DFT results

Al3 Co1 Zr2 in P63/mmc was studied in DFT-r2SCAN, where its magnetic moment at the Zr site equals 0.46 μB and its magnetic moment at the Co site equals 1.24 μB.

Within DFT-PBEsol, N5 Ti4 in I4/m is found to have a net spin moment of 0.00 μ_B/atom.

Within DFT-r2SCAN, MgZrF6 in P4/mmm (+2.4% biaxial strain in the (001) plane) is found to have a strain energy of 14.14 meV atom⁻¹ and a mean biaxial stress (tension positive) of 5.339 GPa.

Co1 O6 Sc2 Sn1 in R3 was studied in r²SCAN+U, where its size of the spin moment per cobalt atom with spin-orbit interaction included equals 2.60 μB.

Within r²SCAN+rVV10, corrected for spin-orbit coupling, Ba4 Ga4 Se12 Sn1 in P-421c is found to have a theoretical minimum direct band gap of 1.80 eV. As measured, Ba4 Ga4 Se12 Sn1 (P-421c) has a band gap of 2.16 eV (tetragonal).

EuGa2Se4 in Cccm was studied in r²SCAN+rVV10, where its mean atoms-in-molecules (AIM) basin volume for Eu equals 21.5 Å3, its mean atoms-in-molecules (AIM) basin volume for Ga equals 13.6 Å3 and its mean atoms-in-molecules (AIM) basin volume for Se equals 32.6 Å3.

Within DFT-r2SCAN, Ba8 In2 Ir1 in C2/m is found to have a magnetisation μ0M of 0.049 T and a degree of spin polarisation at the Fermi energy of -12 %.

Sb4 Sr5 V1 in P1 was studied in DFT-r2SCAN (remark: the magnetic order is undecided), where its maximum local moment m_max equals 1.63 μB and its magnetisation μ0M equals 0.01 T.

The Mg 2p3/2 core level of Cd1 Mg2 S3 in Fdd2 was studied in DFT-HSE06, where its BE relative to the VBM equals 48.45 eV.

ordered K0.8Li0.2I in R-3m was studied in DFT-PBEsol, where its Debye temperature (elastic) equals 127.2 K.

chalcopyrite CuBSe2 in I-42d was studied in DFT-r2SCAN, where its average linear thermal expansivity at room temperature equals 9.5 ×10⁻⁶ K⁻¹, its average linear CTE (300–1000 K) equals 10.7 ×10⁻⁶ K⁻¹, its αL (full QHA, 300 K) equals 9.9 ×10⁻⁶ K⁻¹, its average Gruneisen parameter at room temperature equals 1.30, its thermal pressure coefficient at room temperature equals 2.7 MPa/K and its zero-point volume expansion equals 0.68 % of volume.

La3Ti2Ge2Si2N11 in P42bc was studied in TASK, where its theoretical direct–fundamental bandgap difference (TASK) equals 0.00 eV.